First-principles data

Compound  Symmetry  Functional  Result
Ag2CrH2F8  C2/m  r²SCAN+U  cell volume 298.5 Å³; number of atoms in the cell 26
LaLuGa2O6  P4/mmm  PBEsol  cell volume (10 atoms) 113.0 Å³
HfTiMoS6  R3  r²SCAN+rVV10  cell volume (hexagonal axes) 541.0 Å³; number of atoms in the cell 27
FeF4  Fdd2  r²SCAN+U  cell volume (40 atoms) 481.6 Å³; volume per atom 12.04 Å³
normal spinel Mg2TiO4  -  HSE06  cell volume (Z = 8) 586.3 Å³; volume per atom 10.47 Å³
ZnHg7SSe7  P3m1  PBEsol  cell volume (16 atoms) 441.2 Å³; volume per atom 27.58 Å³
Ni2CoF6  P312  PBE  cell volume 102.8 Å³; number of atoms in the cell 9
B2 TiAl  -  PBE  cell volume 32.38 Å³; number of formula units Z 1; volume per atom 16.19 Å³
Dy3YSe6  R3  r2SCAN  cell volume (hexagonal axes, Z = 3) 861.0 Å³; volume per atom 28.70 Å³
SrCa3Mg8  P3m1  PET-MAD-S 1.6 (machine-learned potential)  cell volume 354.2 Å³; number of formula units Z 1
OsAs4  P21/c  r²SCAN+rVV10  cell volume 187.1 Å³; number of atoms in the cell 10
seifertite (SiO2)  Pbcn  r2SCAN  cell volume (12 atoms) 91.92 Å³
ordered In0.25Ga0.75Se  Cm  PBE+D3(BJ)  cell volume (16 atoms) 411.4 Å³
LiAgSb2O4  Pm  PBEsol  cell volume (8 atoms) 120.9 Å³; volume per atom 15.11 Å³
Sc2Cu2In  P4/mbm  LAK  cell volume 188.1 Å³; number of formula units Z 2
WMo4Ni  P-1  SevenNet-l3i5 (machine-learned potential)  cell volume 91.70 Å³; number of atoms in the cell 6; volume per atom 15.28 Å³